| crystal | symmetry | theory | result |
|---|---|---|---|
| Pb$_4$CuSe$_4$Cl | P3m1 | HSEsol | cell volume V (10 atoms) 267.9 Å³ |
| Rh$_3$NiAl$_6$ | Amm2 | DFT (PBEsol) | cell volume V 268.1 Å³; number of formula units Z 2 |